DFT results

With GLLB-SC, we obtain for Tl2PbBr4 [C2/m] (-2.4% uniaxial strain along [100]) a CBM effective mass of 0.36 m0.

Calculations on orthorhombic ordered W$_{0.5}$Mo$_{0.5}$S$_{2}$ [Cmm2, No. 35] with r2SCAN+rVV10 yield a CBM effective mass of 0.72 m0.

Calculations on orthorhombic Ba$_{3}$P$_{3}$O$_{10}$Br [P2$_{1}$2$_{1}$2$_{1}$, No. 19] with r²SCAN yield a CBM effective mass of 0.50 m0.

With r2SCAN+rVV10, we obtain for monoclinic C$_{8}$H$_{17}$N$_{3}$O$_{5}$ [P2$_{1}$, No. 4] a CBM effective mass of 7.30 m0.

With r2SCAN+D3(BJ)-ATM, we obtain for hexagonal CsLuO$_{2}$ [P6$_{3}$/mmc, No. 194] a CBM effective mass of 0.45 m0.

Calculations on LiSbO2 [P21/m] with LDA (remark: doubtful) yield a CBM effective mass of 0.96 m0.

Calculations on Kr [Fm-3m] (at 4 GPa) with MS0 yield a CBM effective mass of 0.40 m0. Measurements on Kr (solid, Fm-3m) at ambient pressure find an electron mass of 0.5 m_e (from Wannier series of methyl iodide impurity, impurity absorption spectra).

With mTASK, we obtain for Hf2TiGeC4 [P3m1] a CBM effective mass of 0.55 m0.

With r²SCAN, we obtain for Rb-microcline (RbAlSi$_{3}$O$_{8}$) a CBM effective mass of 0.50 m0.

With rVV10, we obtain for rhombohedral COSe [R3m, No. 160] (pressurized to 1 GPa) (remark: doubtful) a CBM effective mass of 1.20 m0.

Calculations on rhombohedral ScCrN$_{2}$ [R-3m, No. 166] with r²SCAN yield a CBM effective mass of 2.20 m0.

Calculations on triclinic PdPtTe$_{2}$O$_{6}$ [P-1, No. 2] with mTASK yield a CBM effective mass of 1.08 m0.

With r²SCAN, we obtain for ordered CdAlSi0.5Ge0.5N3 [P1] a CBM effective mass of 0.29 m0.

Calculations on rhombohedral ordered In$_{0.5}$Ga$_{0.5}$BN$_{2}$ [R3m, No. 160] with r²SCAN yield a CBM effective mass of 0.34 m0.

With r²SCAN, we obtain for orthorhombic La$_{4}$PtO$_{8}$ [Cmmm, No. 65] a CBM effective mass of 0.60 m0.

Calculations on triclinic C$_{16}$H$_{13}$N$_{3}$ [P-1, No. 2] with r2SCAN+rVV10 yield a CBM effective mass of 14.00 m0.

Calculations on CuTi2O2(PO4)2 [P21/c] with r²SCAN yield a CBM effective mass of 25.00 m0.

With r²SCAN, we obtain for monoclinic Sr$_{6}$ZnRu$_{2}$O$_{12}$ [C2/m, No. 12] a CBM effective mass of 13.00 m0.

With r²SCAN, we obtain for monoclinic As$_{3}$N$_{5}$ [C2/c, No. 15] (pressurized to 20 GPa) a CBM effective mass of 0.32 m0.

Calculations on tetragonal CaCuMg$_{14}$O$_{16}$ [P4/mmm, No. 123] with r²SCAN yield a CBM effective mass of 5.90 m0.

With r2SCAN+rVV10, we obtain for tetragonal FeIn$_{2}$S$_{4}$ [I-42m, No. 121] a CBM effective mass of 0.43 m0.

Calculations on monoclinic BaAu$_{2}$SiSe$_{2}$Te$_{2}$ [C2, No. 5] with PBEsol yield a CBM effective mass of 0.44 m0.

With rev-vdW-DF2, we obtain for Hg3Bi2S2Cl8 [C2/m] (+1.6% biaxial strain in the (100) plane, other dimensions held) a CBM effective mass of 1.41 m0.

With vdW-DF2, we obtain for CaB2GeO6 [R-3] a CBM effective mass of 0.98 m0.

With r2SCAN+rVV10, we obtain for CsK2As [Fm-3m] a CBM effective mass of 0.20 m0.

Calculations on rhombohedral Pb$_{3}$CdTe$_{4}$ [R-3m, No. 166] ((0001) in-plane biaxial strain of -1.2%) with r²SCAN yield a CBM effective mass of 0.18 m0.

Calculations on tetragonal ordered Cd$_{0.5}$Zn$_{0.5}$Te [P-4m2, No. 115] with r2SCAN+rVV10 yield a CBM effective mass of 0.11 m0.

With r2SCAN+rVV10, we obtain for orthorhombic FrTl$_{3}$Br$_{4}$ [Cmmm, No. 65] a CBM effective mass of 0.43 m0.

With r²SCAN, we obtain for triclinic GdCuW$_{2}$O$_{8}$ [P-1, No. 2] a CBM effective mass of 4.50 m0.

Calculations on perovskite Mn$_{2}$FeSbO$_{6}$ with r2SCAN+U yield a CBM effective mass of 2.80 m0.

Calculations on orthorhombic CuAlSTe [I2$_{1}$2$_{1}$2$_{1}$, No. 24] with r²SCAN yield a CBM effective mass of 0.25 m0.

With TM, we obtain for a two-dimensional crystal of monoclinic CdPSe$_{2}$S [C2/m, No. 12] (2-layer) a CBM effective mass of 0.20 m0.